Crystal; Symmetry; Theory; Result
Mg3Ir2PdIn3; P-62m; r2SCAN meta-GGA; "average Bader charge of Mg 1.60 e; average Bader charge of Ir -1.98 e; average Bader charge of Pd -1.13 e; average Bader charge of In 0.10 e"
Fe2AlGe2; P3m1; r²SCAN+rVV10; E_form 0.0 eV/atom